1. NaAg2BiBr3Cl3 [P1]: DFT-PBEsol unit-cell volume (Z = 1) 274.5 Å³
2. Cu5F14Sr2 [C2/c]: r2SCAN+U unit cell volume 1034 Å³, number of atoms in the cell 84
3. BrScTe [C2/m]: HSE06+D3(BJ) cell volume V 392.3 Å³, number of atoms in the cell 12, volume per atom 32.70 Å³
4. CsBrF2 [R-3m]: AM05 cell volume (hexagonal axes) 390.6 Å³, number of atoms in the cell 12, volume per atom 32.55 Å³
5. 4H-silicon carbide: vdW-DF volume of the conventional unit cell 86.47 Å³, number of atoms in the cell 8
6. B20 AlPt [P213]: DFT-PBEsol unit cell volume (8 atoms) 115.4 Å³
7. BiLuO6Te [P-31c]: DFT-PBE unit cell volume (Z = 2) 261.7 Å³
8. Pt3Se6Te2Zr [P3m1]: SCAN+rVV10 cell volume V (Z = 1) 278.1 Å³, volume per atom 23.17 Å³
9. K2Pt3Ge3 [Cmcm]: DFT (r2SCAN) unit-cell volume 763.5 Å³, number of atoms in the cell 32
10. In4NAsSb2 [R3m]: PET-OMat-S (machine-learned potential) cell volume V (hexagonal axes, 24 atoms) 703.9 Å³
11. AlGaSe3 [R3c]: SevenNet-0 (machine-learned potential) unit cell volume (hexagonal axes) 655.1 Å³, number of formula units Z 6, volume per atom 21.84 Å³
12. ordered HfS1.5Se0.5 [Cm]: MACE-MPA-0+D3(BJ) (machine-learned potential) (remark: doubtful: it relaxed to a cell whose proportions differ from the given one's by over 8%) unit cell volume 294.4 Å³, number of atoms in the cell 12
13. BiCaLa2O6 [R-3]: r2SCAN+rVV10 volume of the conventional unit cell (hexagonal axes) 477.6 Å³, number of formula units Z 3, volume per atom 15.92 Å³
14. Br2CaClIn [Cmcm]: DFT (r2SCAN) cell volume 627.9 Å³, number of formula units Z 4, volume per atom 31.39 Å³
15. Mg3ScZn8 [R3m]: DFT (r2SCAN) cell volume V (hexagonal axes, Z = 3) 582.8 Å³
16. Ba2CuGe6Pd [Amm2]: hybrid DFT (HSE06) cell volume V 429.2 Å³, number of atoms in the cell 20, volume per atom 21.46 Å³
17. Co7Ge6Ti4 [Im-3m]: DFT-PBE volume of the unit cell (34 atoms) 449.1 Å³, volume per atom 13.21 Å³
18. ordered Ga0.25Al0.75N [P3m1]: DFT (LDA) volume of the unit cell 83.72 Å³, number of atoms in the cell 8
19. beta-potassium chromate: r2SCAN+rVV10 volume of the conventional unit cell (28 atoms) 448.3 Å³
20. C4MoTa3 [R-3m]: DFT (r2SCAN) unit cell volume (hexagonal axes) 262.2 Å³, number of atoms in the cell 24
21. AsRb3Se4 [Pnma]: r2SCAN+rVV10 unit cell volume 1082 Å³, number of formula units Z 4
22. AlSi2Y3 [Pnma]: DFT (r2SCAN) cell volume (Z = 4) 553.2 Å³, volume per atom 23.05 Å³
23. Br10S2Sr7 [Pm]: DFT (r2SCAN) cell volume 574.9 Å³, number of atoms in the cell 19
24. Cu3NiSe8Zn2 [Imm2]: DFT (r2SCAN) unit-cell volume 548.8 Å³, number of formula units Z 2
25. NaO3Os [P21/m]: DFT (r2SCAN) unit cell volume 217.0 Å³, number of atoms in the cell 20
26. CaMgNp2O8 [Cmmm]: r2SCAN+U cell volume (24 atoms) 322.1 Å³
27. CaAl2Si2O7(OH)2·H2O [Cmcm]: BLYP cell volume 713.6 Å³, number of atoms in the cell 76
28. Mo3Ti5 [Pmm2]: DFT (r2SCAN) cell volume V 130.8 Å³, number of atoms in the cell 8
29. Li6TlIn3 [P21/m]: DFT (r2SCAN) cell volume 379.0 Å³, number of atoms in the cell 20
30. FeO3V [R3]: SevenNet-0 (machine-learned potential) volume of the conventional unit cell (hexagonal axes, 30 atoms) 316.9 Å³
31. Cl6IN [P-421m]: rev-vdW-DF2 cell volume V (16 atoms) 459.5 Å³, volume per atom 28.72 Å³
32. TaNb3Ru4 [I4/mmm]: DFT (r2SCAN) cell volume 252.4 Å³, number of atoms in the cell 16